DFT results

According to DFT-HSE06, a neutral Mo vacancy (site 3 of 4) in Mo4C3 in R3m (28-atom cell) has an electronic density of states near the Fermi level (within about 0.4 eV) of 0.439 states/eV per atom.
At the DFT-HSE06 level, hexagonal Mo$_2$BP in P6$_3$/mmc, No. 194 (using the Ta$_2$BP cell parameters) shows an electronic density of states near the Fermi level (within about 0.2 eV) of 0.522 states/eV per atom.
According to r²SCAN with the coupling to phonons, MgAg2Cd in Fm-3m has an electronic heat capacity coefficient calculated with r2SCAN, after any correction for spin-orbit interaction of 3.13 mJ/(mol K²).
At the DFT-r2SCAN level, Ca2Ni12P7 in P-6 shows a second-order elastic constant C$_{11}$ of 280 GPa, a second-order elastic constant C$_{12}$ of 127 GPa, a second-order elastic constant C$_{13}$ of 115 GPa, a second-order elastic constant C$_{33}$ of 245 GPa and a second-order elastic constant C$_{44}$ of 56.2 GPa.
At the DFT-r2SCAN level, tetragonal ZnGaSn$_2$ in P4/mmm, No. 123 shows a g(E$_F$) of 0.43 per eV per atom.
At the DFT-r2SCAN level, tetragonal Cs$_2$RbAu$_3$ in P4/mmm, No. 123 shows an unsigned quadrupole coupling constant (QCC) of Rb of 4.57 MHz and a highest-frequency Rb NQR line of 2.29 MHz.
At the r²SCAN0 level, Mg7Si4O14(OH)2 in C2 shows a computed bandgap of 7.9 eV.
According to DFT-r2SCAN, orthorhombic GdIr in Cmcm, No. 63 (remark: the magnetic order is undecided) has a maximum local magnetic moment of 7.06 Bohr magnetons, a μ$_{0M}$ of 0.00 T, an absolute spin polarisation at the Fermi level of 0.00 % and a ferromagnetic stabilization energy relative to the lowest competing magnetic order of -3 meV per magnetic atom.
At the DFT-r2SCAN level, Sc2Zr2SeS5 in Pm shows an electronic density of states near the Fermi level (within about 0.4 eV) of 0.263 states/eV per atom, a G$_{VRH}$ of 38.95 GPa, an E$_{Hill}$ of 92.26 GPa, an E$_{mix}$ (ref. ScZrSe$_3$ and ScZrS$_3$, both P$\bar{6}$c2) of 2.704 meV per atom, a Poisson's ratio ν$_H$ in the Hill approximation of 0.184 and a polycrystalline longitudinal sound velocity of 5.144 km s⁻¹.
According to DFT-HSE06, orthorhombic NbCo in Pnma, No. 62 has a ΔH$_f$ of 0.3 eV/atom.
According to DFT-r2SCAN, orthorhombic Zr$_2$CuGa$_3$ in Fmmm, No. 69 has a real permittivity ε′ at 633 nm of 5.2 and an Im(ε) at 633 nm of 19.
According to AMSET (on r²SCAN's bands), monoclinic Cu$_2$CdGeSe$_2$S$_2$ in C2, No. 5 has an electron mobility in the cell of 1111.6 cm²/(V s) and a hole mobility in the cell of 50.0 cm²/(V s).
When Kr (solid, Fm-3m) at ambient pressure is measured, the exciton binding energy is 1.5 eV (single crystal, n=1 Frenkel exciton) and the refractive index is 1.367 (at 589 nm, 67 K). According to HSE06+BSE, Kr in Fm-3m (at 8 GPa) has a binding energy of the lowest zero-momentum exciton of 0.746 eV, a lowest bright exciton energy of 8.565 eV and a refractive index at 589 nm including excitonic effects of 1.761.
According to DFT-r2SCAN, Au migration by the interstitial mechanism in InP (zinc-blende, charge +1) has a migration barrier in all three dimensions of 0.66 eV.
At the DFT-r2SCAN level, MgCdS2 in P3m1 shows a magnesium electric field gradient (V$_{zz}$) of 1.41 ×10²¹ V/m², an electric field gradient asymmetry η at the magnesium nucleus of 0.00, an unsigned quadrupole coupling constant (QCC) of Mg of 6.81 MHz, a highest-frequency Mg NQR line of 2.04 MHz, a cadmium electric field gradient (V$_{zz}$) of -10.1 ×10²¹ V/m² and an electric field gradient asymmetry η at the cadmium nucleus of 0.00.
At the r²SCANh level, trigonal LiSAF in P$\bar{3}$1c, No. 163 shows an elastic modulus C$_{33}$ of 107 GPa, an elastic modulus C$_{44}$ of 46.5 GPa and an elastic modulus C$_{66}$ of 33.2 GPa.
According to r²SCAN+U, the neutral O vacancy in cubic K$_2$CaOsO$_6$ in Fm$\bar{3}$m, No. 225 has a net magnetic moment of the vacancy supercell relative to the pristine supercell of 1.95 Bohr magnetons.
At the r²SCAN+rVV10 and HSE06 level, monoclinic MnP$_2$S$_6$ in C2, No. 5 shows a max. thickness-shear k² of 0.4 %, a largest effective transverse piezoelectric coefficient of a clamped film of 0.17 C m⁻² and a max. energy harvesting FoM of 0.24 GPa.
According to DFT-r2SCAN, cubic La$_2$CrGa$_6$ in Fm$\bar{3}$m, No. 225 has a cell volume per atom of 21 Å³ per atom.
At the DFT-r2SCAN level, orthorhombic Ti$_2$FeB$_2$ in Cmmm, No. 65 shows a largest sphere-integrated spin magnetisation of 1.46 Bohr magnetons.
At the r²SCAN+D3(BJ) level, a free-standing 2D crystal of LaFI$_2$ (parallel-stacked bilayer, I on top of I) shows a bilayer binding energy of 0.130 J/m².
At the r²SCAN+U level, NiGaAtO6 in P-31c shows a splitting between the top valence band and the next same-spin band of 0.09 eV.
At the r²SCAN+rVV10 level, monoclinic Cd$_2$Se$_3$S in Pc, No. 7 shows an aa component of the lattice thermal conductivity tensor at 300 K (BTE with r2SCAN force constants) of 1.58 W/(m K), a r2SCAN lattice thermal conductivity κ$_L$ in the b direction at 300 K from the phonon Boltzmann equation of 1.56 W/(m K), a lattice thermal conductivity κ$_L$ in the c direction at 300 K from the phonon BTE with the r2SCAN functional of 1.63 W/(m K), a phonon mean free path at 50% cumulative lattice thermal conductivity at 300 K (BTE, r2SCAN) of 28.6 nm, an average LTC at 300 K excluding isotope scattering, from r2SCAN Boltzmann transport calculations of 1.60 W/(m K) and a 4ph scattering rate Γ$_{4ph}$ normalised by the total rate for heat-carrying modes at 300 K (BTE with r2SCAN force constants) of 12.1 %.
According to DFT-r2SCAN, Sr4Zr3TiO12 in P-1 has a r.m.s. amplitude of vibration of titanium parallel to the a axis at 298 K of 0.069 angstrom, a Ti rms displacement from equilibrium along b, ⟨u_b²⟩^(1/2), at 298 K of 0.068 angstrom, an rms thermal displacement of Ti atoms parallel to c at 298 K of 0.082 angstrom, a r.m.s. amplitude of vibration of oxygen parallel to the a axis at 298 K of 0.089 angstrom, an O rms displacement from equilibrium along b, ⟨u_b²⟩^(1/2), at 298 K of 0.097 angstrom and an rms thermal displacement of O atoms parallel to c at 298 K of 0.096 angstrom.